Computed values

[r2SCAN] monoclinic ScZrSn2 (#13): DOS(EF) (with SOC) = 0.30 per eV per atom
[r2SCAN] Ni2RhPt (I4/mmm): DOS(EF) (with SOC) = 1.19 per eV per atom, cohesive energy with SOC = 4.94 eV/atom
[r2SCAN] monoclinic TaV5Ga6 (#10): DOS(EF) (with SOC) = 0.49 per eV per atom
[r2SCAN] VNi5Pt2 (Pbam): DOS(EF) (with SOC) = 1.21 per eV per atom, cohesive energy with SOC = 4.94 eV/atom
[r2SCAN+rVV10] monoclinic Y5Te7 (#12): DOS(EF) (with SOC) = 0.23 per eV per atom
[r2SCAN+rVV10] BaSrPtAl (R3m): DOS(EF) (with SOC) = 0.68 per eV per atom
[r2SCAN] cubic Rh6SnSb (#225): DOS(EF) (with SOC) = 0.83 per eV per atom
[r2SCAN+rVV10] CeYb3S6 (P21/m): DOS(EF) (with SOC) = 1.36 per eV per atom
[r2SCAN] rhombohedral Ag3TeS (#148): DOS(EF) (with SOC) = 0.57 per eV per atom
[r2SCAN] Ba2RhIr (Amm2): DOS(EF) (with SOC) = 0.52 per eV per atom
[r2SCAN] cubic Ta2NbMo (#225): DOS(EF) (with SOC) = 1.08 per eV per atom
[r2SCAN] ZrMn3Pt12 (P4/mmm): DOS(EF) (with SOC) = 0.69 per eV per atom, cohesive energy with SOC = 5.46 eV/atom
[r2SCAN] trigonal PdPtBi2 (#164): DOS(EF) (with SOC) = 0.49 per eV per atom
[r2SCAN] hexagonal Mn2SbAs (#187): DOS(EF) (with SOC) = 0.44 per eV per atom
[r2SCAN+rVV10] tetragonal Sr2Rh3AuBi4 (#115): DOS(EF) (with SOC) = 0.61 per eV per atom
[r2SCAN] tetragonal Ca2IrSn8 (#123): DOS(EF) (with SOC) = 0.25 per eV per atom